Within r2SCAN meta-GGA, Y2Fe2CSi2 (space group C2/m) is found to have a unit cell volume (Z = 2) of 214.2 Å³ and a volume per atom of 15.30 Å³. Within r2SCAN meta-GGA, the indium zirconium nitride In<sub>6</sub>Zr<sub>9</sub>N<sub>13</sub> (space group P-3m1) is found to have a cell volume V (28 atoms) of 429.0 Å³. Within r2SCAN meta-GGA, intermetallic Mg<sub>3</sub>MnRh<sub>4</sub> (space group Pmmm) is found to have a unit cell volume (8 atoms) of 115.7 Å³. Within r2SCAN+SOC, TaRh3 (space group R-3m) is found to have a cell volume V (hexagonal axes, 12 atoms) of 173.0 Å³. intermetallic TmMg<sub>2</sub> (space group P4/nmm) was studied in r2SCAN meta-GGA, where its cell volume V (6 atoms) equals 150.8 Å³ and its volume per atom equals 25.13 Å³. Within r2SCAN meta-GGA, SrMgGa (space group P4/nmm) is found to have a unit cell volume (6 atoms) of 166.4 Å³. intermetallic CoNiAl<sub>2</sub> (space group P2<sub>1</sub>/m) was studied in GGA-PBEsol, where its volume of the conventional unit cell equals 96.14 Å³ and its number of atoms in the cell equals 8. Within r2SCAN+D3, the magnesium zirconium iodide MgZr<sub>3</sub>I<sub>6</sub> (space group R-3) is found to have a unit cell volume (hexagonal axes) of 1948 Å³ and a number of formula units Z of 6. Within SevenNet-0 (machine-learned potential), the hafnium tin oxide HfSnO<sub>4</sub> (space group P-4m2) is found to have a unit-cell volume (Z = 1) of 69.99 Å³ and a volume per atom of 11.67 Å³. intermetallic CePdCd (space group P-62m) was studied in r2SCAN meta-GGA, where its cell volume equals 209.3 Å³ and its number of atoms in the cell equals 9. PbBiO2(IO3) (space group Aem2) was studied in r2SCAN+rVV10, where its cell volume (64 atoms) equals 1132 Å³ and its volume per atom equals 17.68 Å³. Within r2SCAN meta-GGA, Cu2CoAl2 (space group I4/mmm) is found to have a unit cell volume of 128.4 Å³ and a number of formula units Z of 2. C<sub>6</sub>HfNb<sub>3</sub>Si<sub>2</sub> (space group P3m1) was studied in r2SCAN meta-GGA, where its volume of the unit cell (12 atoms) equals 158.2 Å³ and its volume per atom equals 13.19 Å³. thorium oxide telluride (space group P4/nmm) was studied in RPBE (remark: it relaxed far from the starting structure), where its unit-cell volume (Z = 2) equals 188.8 Å³ and its volume per atom equals 31.46 Å³. Within r2SCAN meta-GGA, intermetallic Fe<sub>11</sub>Os<sub>5</sub> (space group P4/mmm) is found to have a unit cell volume of 202.4 Å³ and a number of formula units Z of 1. YPS (space group P2<sub>1</sub>/m) was studied in r2SCAN+rVV10, where its unit cell volume (22 atoms) equals 279.8 Å³ and its volume per atom equals 12.72 Å³. the yttrium titanium germanide YTi<sub>2</sub>Ge<sub>4</sub> (space group Immm) was studied in GGA-PBEsol, where its volume of the conventional unit cell equals 251.9 Å³ and its number of formula units Z equals 2. Within OFR2, BaHN (space group I4mm) is found to have a unit-cell volume (Z = 2) of 101.0 Å³. the tungsten molybdenum nitride WMoN<sub>2</sub> (space group Pmm2) was studied in r2SCAN meta-GGA, where its cell volume (4 atoms) equals 40.79 Å³. the titanium cobalt sulfide Ti<sub>4</sub>CoS<sub>8</sub> (space group C2/m) was studied in PET-OMat-S (machine-learned potential), where its volume of the conventional unit cell (26 atoms) equals 447.7 Å³ and its volume per atom equals 17.22 Å³. Ba4MgZn (space group P4/mmm) was studied in r2SCAN meta-GGA, where its unit-cell volume equals 282.1 Å³ and its number of formula units Z equals 1. PrPd2Ag7 (space group P4/mmm) was studied in r2SCAN meta-GGA, where its volume of the unit cell equals 362.4 Å³ and its number of atoms in the cell equals 20. Within WC, the gallium aluminum nitride GaAlN<sub>2</sub> (space group P4/mmm) is found to have a volume of the conventional unit cell of 35.74 Å³, a number of atoms in the cell of 4 and a volume per atom of 8.934 Å³. Bi<sub>2</sub>GeSe<sub>2</sub>Te<sub>2</sub> (space group I-4m2) was studied in r2SCAN meta-GGA, where its volume of the unit cell equals 420.8 Å³ and its number of atoms in the cell equals 14.